DFT results

LiAgZn₄Al₂O₈ [Pc] was studied in HSE06 hybrid DFT, where its calculated band gap in the presence of spin-orbit coupling equals 2.90 eV.
A substitutionally disordered alloy of ZnGeP$_{1.5}$As$_{0.5}$ [I$\bar{4}$2d] was studied in HSE06 hybrid DFT, where its calculated band gap in the presence of spin-orbit coupling equals 1.75 eV, its calculated E$_{g}$^dir equals 1.94 eV and its calculated bandgap bowing coefficient b equals 0.22 eV.
Within r2SCAN meta-GGA, ScNi12Sn3 [P4/mmm] is found to have a calculated band gap in the presence of spin-orbit coupling of 0.00 eV.
Within HSE06 hybrid DFT, a substitutionally disordered alloy of Sc$_{2}$Te$_{0.312}$Se$_{2.688}$ [Fddd] is found to have a calculated band gap in the presence of spin-orbit coupling of 1.06 eV, a calculated E$_{g}$^dir of 1.23 eV, a calculated bandgap bowing coefficient b of 0.79 eV and an E$_{g}$ bowing b including spin-orbit effects of 0.92 eV.
Within HSE06 hybrid DFT, a substitutionally disordered alloy of Ca$_{1.5}$Sr$_{1.5}$SiO [Pnma] is found to have a calculated band gap in the presence of spin-orbit coupling of 0.61 eV and a calculated bandgap bowing coefficient b of 0.10 eV.
hexagonal Au$_{2}$Ga$_{2}$Sn [P6$_{3}$/mmc] was studied in r2SCAN meta-GGA, where its calculated band gap in the presence of spin-orbit coupling equals 0.00 eV.
Within HSE06 hybrid DFT, triclinic FeSb$_{4}$O$_{12}$ [P1] is found to have a calculated band gap in the presence of spin-orbit coupling of 2.14 eV.
tetragonal Ni$_{5}$RhPt$_{4}$ [P4/mmm] was studied in r2SCAN meta-GGA, where its calculated band gap in the presence of spin-orbit coupling equals 0.00 eV.
Within r2SCAN meta-GGA, orthorhombic LaPd$_{4}$Sb [Cmmm] is found to have a calculated band gap in the presence of spin-orbit coupling of 0.00 eV.
Within r2SCAN meta-GGA, triclinic Pd$_{4}$Au$_{5}$In [P$\bar{1}$] is found to have a calculated band gap in the presence of spin-orbit coupling of 0.00 eV.
Within r2SCAN meta-GGA, tetragonal Y$_{2}$NiPtC [P4/mmm] is found to have a calculated band gap in the presence of spin-orbit coupling of 0.00 eV.
Within HSE06 hybrid DFT, orthorhombic LaIn$_{2}$Bi$_{3}$ [Cmmm] is found to have a calculated band gap in the presence of spin-orbit coupling of 0.00 eV.